Simulation summary

Crystal & Space group & Functional & Result \\
\hline
PdBi & P63/mmc & PBEsol & volume of the conventional unit cell 91.97 Å³; number of atoms in the cell 4 \\
Ni$_2$In$_3$ intermetallic & #164 & MACE-MPA-0 (machine-learned potential) & conventional cell volume (Z = 1) 91.34 Å³ \\
zirconium niobium nitride (Zr$_2$NbN$_3$) & #63 & PBE & cell volume 280.1 Å³; number of formula units Z 4; volume per atom 11.67 Å³ \\
titanium tungsten indium carbide (TiWInC) & #186 & SevenNet-0 (machine-learned potential) & volume of the conventional unit cell (Z = 2) 118.8 Å³; volume per atom 14.85 Å³ \\
Ni5Cm4Hf5Ge4As2F10 & R3m & HSE06 & volume of the unit cell (hexagonal axes) 1382 Å³; number of atoms in the cell 90 \\
SrMoTeO6 & P312 & SevenNet-0 (machine-learned potential) & unit cell volume 135.2 Å³; number of atoms in the cell 9 \\
calcium lead tin chloride (Ca$_2$PbSnCl$_8$) & #10 & r²SCAN+rVV10 & unit-cell volume (Z = 1) 349.2 Å³ \\
InAlO$_2$Cl$_2$ & #25 & rVV10 & unit-cell volume 104.7 Å³; number of atoms in the cell 6 \\
actinium lutetium telluride (AcLuTe$_3$) & #63 & OFR2 & volume of the unit cell (Z = 4) 665.2 Å³; volume per atom 33.26 Å³ \\
spinel Al$_2$CdS$_4$ & #227 & PBE & unit cell volume (56 atoms) 1114 Å³ \\
rubidium mercury niobium bromide (Rb$_2$HgNbBr$_6$) & #166 & r²SCAN+rVV10 & conventional cell volume (hexagonal axes, Z = 6) 2500 Å³ \\
Ge15Si & Pm & Tersoff (force field) & cell volume V (16 atoms) 359.2 Å³ \\
CuAgAl & P4/nmm & r²SCAN & unit cell volume (Z = 2) 87.78 Å³; volume per atom 14.63 Å³ \\
zirconium nickel germanide (Zr$_2$NiGe$_2$) & #12 & r²SCAN & cell volume V (20 atoms) 337.2 Å³; volume per atom 16.86 Å³ \\
InAl$_2$PdRh$_2$Zr$_3$ & #38 & HSE06 & unit-cell volume 320.1 Å³; number of formula units Z 2 \\
cesium sulfide (Cs$_2$S) & #225 & PBE & volume of the conventional unit cell 555.1 Å³; number of atoms in the cell 12 \\
LaFeAl$_9$ intermetallic & #194 & r²SCAN & volume of the conventional unit cell (22 atoms) 384.6 Å³ \\
Cs$_2$ZnSn intermetallic & #63 & HISS & volume of the unit cell 713.7 Å³; number of formula units Z 4 \\
MnNi2Ga & P4/mmm & r²SCAN & unit-cell volume 48.23 Å³; number of formula units Z 1 \\
fcc Ir & #225 & r²SCAN & unit cell volume (4 atoms) 56.81 Å³ \\
B2 MnNi & - & rMS-RPBEl & cell volume 24.98 Å³; number of atoms in the cell 2; volume per atom 12.49 Å³ \\
tin titanium telluride (Sn$_2$TiTe$_6$) & #12 & rev-vdW-DF2 & cell volume (18 atoms) 545.1 Å³; volume per atom 30.29 Å³ \\
lanthanum bismuth tantalum oxide (LaBiTa$_2$O$_8$) & #1 & r²SCAN+rVV10 & volume of the conventional unit cell 162.1 Å³; number of atoms in the cell 12 \\
Na2Pd3O7 & P-1 & r²SCAN & cell volume V (Z = 2) 306.5 Å³; volume per atom 12.77 Å³ \\